We ran r²SCAN on Na2Al2Si3O10·3H2O (space group Cc) and found that its magnetic moment is 0.00 μB/formula unit.
When rhombohedral FeNiTi2O6 (space group #146) is calculated with AM05+U (remark: another spin order may be lower), the magnetic moment is 6.0 μB/formula unit.
When cubic HfIrCo4 (space group #216) is calculated with DFT-LDA, the magnetic moment is 5.92 μB/formula unit.
When Fe4NiGa2 (space group R-3m) is calculated with optB88-vdW (remark: other calculations of this phase find no net moment), the magnetic moment is 8.22 μB/formula unit.
We ran r²SCAN on Mn4VFeGe2N2 (space group I422) (remark: doubtful; another spin order may be lower) and found that its magnetic moment is 10.48 μB/formula unit.
We ran RPBE on fluorite-type lanthanum dihydride and found that its magnetic moment is 0.00 μB/formula unit.
We ran HSE on RaSc2O4 (space group P21) and found that its magnetic moment is 0.00 μB/formula unit.
We ran HSE on TiMoN2 (space group P63/mmc) and found that its magnetic moment is 0.49 μB/formula unit.
When VWNiPt3 (space group Pmmn) is calculated with r²SCAN, the magnetic moment is 0.00 μB/formula unit.
When orthorhombic TiSnO3 (space group #62) is calculated with GGA-PBE, the magnetic moment is 0.00 μB/formula unit.
When cubic Ir2GeSi (space group #225) is calculated with DFT-LDA (remark: doubtful), the magnetic moment is 0.00 μB/formula unit.
We ran HSE on tetragonal Mg2SeF2 (space group #141) and found that its magnetic moment is 0.00 μB/formula unit.
When rhombohedral Ca4RuO6 (space group #167) is calculated with TM (remark: other calculations of this phase find no net moment), the magnetic moment is 2.00 μB/formula unit.
When cubic Pt2Sc2O7 (space group #227) is calculated with r²SCAN, the magnetic moment is 0.00 μB/formula unit.
When trigonal Bi3GaSi6O18 (space group #143) is calculated with r2SCANh, the magnetic moment is 0.00 μB/formula unit.
When trigonal ZrTa5C3 (space group #157) is calculated with r²SCAN, the magnetic moment is 0.00 μB/formula unit.